Calculated properties

DFT-r2SCAN predicts that PbZn3Te4 [P-43m] has an enthalpy of formation of -0.39 eV per atom.
DFT-HSE06 predicts that TiHfSi2O8 [Immm] has an enthalpy of formation of -2.94 eV per atom.
DFT-r2SCAN gives Be3SiAs2Te2 [Cmm2] an enthalpy of formation of -0.29 eV per atom.
DFT-r2SCAN gives Pd4Pt4In [I4/mmm] an enthalpy of formation of -0.24 eV per atom.
r2SCAN-L gives chalcopyrite silver aluminum telluride an enthalpy of formation of -0.42 eV per atom.
DFT-r2SCAN predicts that AgCd2GaSe4 [I-42m] has an enthalpy of formation of -0.65 eV per atom.
DFT-r2SCAN predicts that ZnPd2Zr [Fm-3m] has an enthalpy of formation of -0.67 eV per atom.
DFT-r2SCAN predicts that La3Ru2Cu4 [C2/m] has an enthalpy of formation of -0.12 eV per atom.
Experimentally, UO3 (orthorhombic) has a formation enthalpy of -1223.8 kJ/mol (298 K). DFT-r2SCAN predicts that UO3 [C2/c] has an enthalpy of formation of -3.20 eV per atom.
DFT-HSE06 predicts that Ca2IrBiO6 [R-3] (remark: doubtful: the run may have ended in a false, metastable or unconverged electronic or spin state) has an enthalpy of formation of -1.65 eV per atom.
DFT-r2SCAN gives TaCs2Te3O12 [R-3m] an enthalpy of formation of -1.71 eV per atom.
r2SCANh predicts that W2CaO6 [Cmcm] (no spin) has an enthalpy of formation of -2.46 eV per atom.